DFT results

We ran r2SCAN + SOC on Ni4IrCu (C2/m) and found that its spin-only saturation magnetization μ₀M_s is 0.55 T.
When YMnPt6 (P4/mmm) is calculated with r2SCAN + SOC, the spin-only saturation magnetization μ₀M_s is 0.43 T.
We ran r2SCAN + SOC on La3MnN5 (I4/mcm) and found that its spin-only saturation magnetization μ₀M_s is 0.09 T.
We ran r2SCAN + SOC on Zr₈FeRh₃ (C222, No. 21) and found that its spin-only saturation magnetization μ₀M_s is 0.11 T.
We ran r2SCAN + SOC on Rb₂NaMnO₄ (P2₁/m, No. 11) and found that its spin-only saturation magnetization μ₀M_s is 0.17 T.
We ran r2SCAN + SOC on Ti₆NbZn (P4/mmm, No. 123) and found that its spin-only saturation magnetization μ₀M_s is 0.31 T.
When MgVO(PO₄) (P-1, No. 2) is calculated with r2SCAN + SOC, the spin-only saturation magnetization μ₀M_s is 0.26 T.
When TiCoPt2 (I4/mmm) is calculated with r2SCAN + SOC, the spin-only saturation magnetization μ₀M_s is 0.38 T.